Within r²SCAN, weberite-type Nd3NbO7 in No. 62 is found to have a mean electron effective mass of 2.70 electron masses.